DFT results

When FePt5P [P4/mmm] is calculated with r2SCAN, the per-atom electron population of the occupied Fe(3d) states is 6.3, the occupied Fe 3d band center relative to the Fermi level is -4.70 eV, the per-atom electron population of the occupied Pt(5d) states is 9.0, the occupied Pt 5d band center relative to the Fermi level is -3.96 eV, the per-atom electron population of the occupied P(3p) states is 3.5 and the occupied P 3p band center relative to the Fermi level is -6.60 eV.

When ZrNbNiP [P21/m] is calculated with r2SCAN, the per-atom electron population of the occupied Zr(4d) states is 3.1, the occupied Zr 4d band center relative to the Fermi level is -2.19 eV, the per-atom electron population of the occupied Nb(4d) states is 4.4, the occupied Nb 4d band center relative to the Fermi level is -2.49 eV, the per-atom electron population of the occupied Ni(3d) states is 8.8 and the occupied Ni 3d band center relative to the Fermi level is -2.43 eV.

When Fe2TeO6 [P42/mnm] is calculated with r2SCAN+U, the per-atom electron population of the occupied O(2p) states is 5.1 and the occupied O 2p band centre relative to the VBM is -2.87 eV.

We ran r2SCAN on LaSc3Ag4 [P4/mmm] and found that its per-atom electron population of the occupied La(5d) states is 2.6, its occupied La 5d band center relative to the Fermi level is -1.91 eV, its per-atom electron population of the occupied La(4f) states is 0.2, its occupied La 4f band center relative to the Fermi level is -1.66 eV, its per-atom electron population of the occupied Sc(3d) states is 1.8 and its occupied Sc 3d band center relative to the Fermi level is -1.60 eV.

When Y3In2Al4 [C2/m] is calculated with r2SCAN, the per-atom electron population of the occupied Y(4d) states is 2.3, the occupied Y 4d band center relative to the Fermi level is -2.07 eV, the per-atom electron population of the occupied In(5s) states is 1.0, the occupied In 5s band center relative to the Fermi level is -6.60 eV, the per-atom electron population of the occupied In(5p) states is 2.2 and the occupied In 5p band center relative to the Fermi level is -2.90 eV.

We ran r2SCAN+U+rVV10 on Cu3(TeO3)2Cl2 [C2/m] and found that its per-atom electron population of the occupied Cu(3d) states is 9.2, its occupied Cu 3d band centre relative to the VBM is -3.34 eV, its per-atom electron population of the occupied Te(5s) states is 1.3, its occupied Te 5s band centre relative to the VBM is -8.66 eV, its per-atom electron population of the occupied Te(5p) states is 2.0 and its occupied Te 5p band centre relative to the VBM is -4.34 eV.

We ran r2SCAN on CePd2Ga3 [P6/mmm] and found that its per-atom electron population of the occupied Ga(4s) states is 1.0, its occupied Ga 4s band center relative to the Fermi level is -6.92 eV, its per-atom electron population of the occupied Ga(4p) states is 2.2 and its occupied Ga 4p band center relative to the Fermi level is -3.37 eV.

We ran r2SCAN on CaUO2(SeO3)2 [P-1] and found that its per-atom electron population of the occupied U(6d) states is 1.7, its occupied U 6d band centre relative to the VBM is -3.63 eV, its per-atom electron population of the occupied U(5f) states is 2.6, its occupied U 5f band centre relative to the VBM is -2.01 eV, its per-atom electron population of the occupied Se(4p) states is 2.1 and its occupied Se 4p band centre relative to the VBM is -4.65 eV.

When Au7GaBi2 [P-4m2] is calculated with r2SCAN, the per-atom electron population of the occupied Au(5d) states is 9.7, the occupied Au 5d band center relative to the Fermi level is -4.51 eV, the per-atom electron population of the occupied Ga(4s) states is 1.5, the occupied Ga 4s band center relative to the Fermi level is -6.34 eV, the per-atom electron population of the occupied Ga(4p) states is 2.2 and the occupied Ga 4p band center relative to the Fermi level is -4.01 eV.

When Ag3Zn13 [Amm2] is calculated with r2SCAN, the per-atom electron population of the occupied Ag(4d) states is 9.9, the occupied Ag 4d band center relative to the Fermi level is -5.68 eV, the per-atom electron population of the occupied Zn(3d) states is 10 and the occupied Zn 3d band center relative to the Fermi level is -7.96 eV.

We ran r2SCAN on BaVO2(PO4) [P21/c] and found that its per-atom electron population of the occupied Ba(5p) states is 5.9, its occupied Ba 5p band centre relative to the VBM is -10.01 eV, its per-atom electron population of the occupied V(3d) states is 2.9, its occupied V 3d band centre relative to the VBM is -3.19 eV, its per-atom electron population of the occupied P(3p) states is 1.0 and its occupied P 3p band centre relative to the VBM is -4.86 eV.

When orthorhombic U is calculated with r2SCAN, the per-atom electron population of the occupied U(6d) states is 2.5, the occupied U 6d band center relative to the Fermi level is -2.32 eV, the per-atom electron population of the occupied U(5f) states is 3.1 and the occupied U 5f band center relative to the Fermi level is -1.05 eV.